{"compound": "EuTi2Ir2", "space_group": "I4/mmm", "system": "on the lattice of CaTi2Ir2", "method": "PBEsol", "DOS within ~0.2 eV of E_F [states/eV per atom]": 1.403, "spin polarisation near the Fermi level [%]": 43.05, "largest atomic spin magnetic moment [μB]": 6.728}
{"compound": "ordered PdIn0.5Ga0.5", "space_group": "P4/mmm", "method": "LAK", "remark": "doubtful", "DOS within ~0.2 eV of E_F [states/eV per atom]": 0.398, "average electron speed at the Fermi level [10⁵ m/s]": 7.075}